DFT results

compound  symmetry  theory  net moment [μB/atom]
Nb₂CoAl₃  Cmcm, no. 63  DFT-r2SCAN  0.0
CuZnF5  C2/c  DFT-r2SCAN  0.0
ZrSnO₄  Cmmm, no. 65  DFT-r2SCAN  0.0
Ca4La3CoMn7O24  R3  DFT-HSE06  0.1
BaTi₃(BO₃)₄  C2, no. 5  r²SCAN+U  0.0
La₂YNi  Cmcm, no. 63  DFT-r2SCAN  0.1
NaAgIn₂Se₄  R3m, no. 160  r²SCAN+rVV10  0.0
Sc₂Co₂Ge  C2/c, no. 15  DFT-r2SCAN  0.0